rhombohedral YScO3 in R-3; r2SCAN; strain at the best match to GaN(0001) that keeps its symmetry: 0.5 %; smallest cell that fits GaN(0001) within 2%: 26 Å²; strain at the best simple match to GaN(0001) that keeps its symmetry: 0.5 %; strain at the best simple match to GaN(0001): 0.5 %